Task: estimate the r²SCAN+U+rVV10 result for VNbCl6 (#10).
Answer: K_0 21 GPa

Q: What does r2SCAN give for SnCdK2S4 (#5) (+0.8% [010] uniaxial strain)?
A: The static k value is 8.7.

Task: estimate the r2SCAN result for a neutral O vacancy in Nb12O29 (C2/m) (site 2a at 0 0 0, O-rich).
Answer: energy of formation with atoms fixed at their unrelaxed positions 6.43 eV and net moment change 1.9 Bohr magnetons

Task: estimate the r2SCAN result for Mg4Y2Ca3 (#164).
Answer: mean Bader charge on calcium atoms 1.18 e, mean Bader charge on yttrium atoms 0.52 e and mean Bader charge on magnesium atoms -1.15 e